## Ce2HfGeN5 (Cmc21, #36)
r²SCAN results
magnetic moment: 0.81 μB/formula unit

## FeSn4 (P4/mmm)
r²SCAN results
magnetic moment: 0.00 μB/formula unit

## HfV2C (P4/nmm, #129)
r²SCAN results
magnetic moment: 0.00 μB/formula unit

## C15 NbCo2
PBEsol results
magnetic moment: 0.00 μB/formula unit

## Cs2Cu2SnTe4 (C222, #21)
r²SCAN+rVV10 results
magnetic moment: 0.00 μB/formula unit

## LiSc2Ru (Fm-3m, #225)
r²SCAN results
magnetic moment: 0.00 μB/formula unit

## Fe3Pb (P63/mmc, #194)
MS-PBEl results
remark: another spin order may be lower
magnetic moment: 7.86 μB/formula unit

## SrZn2 (Fd-3m, #227)
r²SCAN results
magnetic moment: 0.00 μB/formula unit

## Pd2HfS4 (I41/a, #88)
r²SCAN results
magnetic moment: 0.00 μB/formula unit

## Gd4Fe3O12 (P-1, #2)
r²SCAN results
remark: the magnetic order is undecided
magnetic moment: 10.00 μB/formula unit

## Cd2ZnBeSe4 (Pmn21, #31)
r²SCAN results
magnetic moment: 0.00 μB/formula unit

## Hg5O4Br2 (Ibam, #72)
r²SCAN results
magnetic moment: 0.00 μB/formula unit

## YPS4 (P-1, #2)
rev-vdW-DF2 results
magnetic moment: 0.00 μB/formula unit

## K2ReI6 (Fm-3m, #225)
PBE results
magnetic moment: 0.00 μB/formula unit

## Be3InBP4 (P-43m, #215)
r²SCAN results
magnetic moment: 0.00 μB/formula unit

## CoCu2 (I4/mmm)
PBE results
remark: another spin order may be lower
magnetic moment: 1.62 μB/formula unit

## AgI8Br (C2, #5)
r²SCAN+rVV10 results
magnetic moment: 0.00 μB/formula unit

## Ru7Ge3Si (P-6m2, #187)
HSE06 results
remark: another spin order may be lower
magnetic moment: 4.32 μB/formula unit

## LaFeO3 (R-3c, #167)
PBEsol results
remark: other calculations of this phase find no net moment
magnetic moment: 2.93 μB/formula unit

## Co2FeSi (Fm-3m, #225)
rSCAN results
magnetic moment: 5.98 μB/formula unit

## K2Sn2BiAs (Pca21, #29)
r²SCAN results
magnetic moment: 0.00 μB/formula unit

## kesterite Ag2ZnSiS4
r²SCAN+rVV10 results
magnetic moment: 0.00 μB/formula unit

## YAu2InSe5 (P63/mmc, #194)
r²SCAN+rVV10 results
magnetic moment: 0.00 μB/formula unit

## Li3NiCoMnO6 (C2, #5)
B3LYP results
remark: in its own antiferromagnetic order
magnetic moment: 0.00 μB/formula unit

## NiV2O6 (Pbam, #55)
r²SCAN+U results
remark: the magnetic order is undecided
magnetic moment: 2.00 μB/formula unit

## LiPt2Ge (Cmcm)
r²SCAN results
magnetic moment: 0.00 μB/formula unit

## α-Ta2C
r²SCAN results
magnetic moment: 0.00 μB/formula unit

## CoPdPt (P-3m1, #164)
r²SCAN results
magnetic moment: 0.00 μB/formula unit

## MnFe2Co3 (P4/mmm)
revTPSS results
magnetic moment: 13.78 μB/formula unit

## FeNi (R-3m, #166)
r²SCAN results
magnetic moment: 3.48 μB/formula unit

## Tb2Ir3Si5 (Ibam, #72)
r²SCAN results
remark: 4f moments left out
magnetic moment: 0.00 μB/formula unit

## Ta4BeAl (I422, #97)
r²SCAN+rVV10 results
magnetic moment: 0.00 μB/formula unit